Calculated properties

Formula, Space group, Case, Theory, Remark, Result
SnGeSi4, I-4m2, -, DFT (r2SCAN), doubtful: two programs disagree under PBEsol, lattice thermal conductivity along the c axis at 300 K 28.77 W/(m K)
Cs3VO(CO3)(O2)2, Cm, -, DFT (r2SCAN), -, mean Bader basin volume (Cs) 35.8 Å³; mean Bader basin volume (V) 6.5 Å³; mean Bader basin volume (C) 3.6 Å³; mean Bader basin volume (O) 15.8 Å³
C6H8Cu2Mo3N6O10, P-1, -, r²SCAN+rVV10, -, elastic constant (C44) 8.9 GPa; elastic constant (C55) 15.2 GPa; elastic constant (C66) 18.1 GPa; elastic constant (C14) 0.5 GPa; elastic constant (C15) -6.6 GPa; elastic constant (C16) -0.3 GPa
Al9Ag2Cu4, C2/m, -, DFT (r2SCAN), -, shortest distance from Cu to its first shell of neighbours 2.578 Å; longest distance from Cu to its first shell of neighbours 2.960 Å
Zr2Hf2CN, Cmmm, -, r²SCAN+SOC, -, formation energy -1.07 eV per atom
Ga2RhHf, Cmcm, -, DFT (r2SCAN), -, unscreened plasma energy of free electrons 4.31 eV; least unscreened plasma energy over polarisations 3.32 eV; lowest plasmon 17.14 eV; plasmonic quality −ε1/ε2 at 633 nm 0.06; sunlight absorbed by an opaque piece 45 %; daylight through a 10 nm film 29 %
Al4Ga4Y3, Immm, -, DFT (r2SCAN), -, field gradient Vzz (Al) -0.98 ×10²¹ V/m²; field gradient's asymmetry (Al) 0.28; quadrupole coupling size (Al) 3.47 MHz; highest NQR line (Al) 1.02 MHz
orthorhombic InS, Pnnm, (101) slab, r²SCAN+rVV10, -, surface energy 0.47 J/m²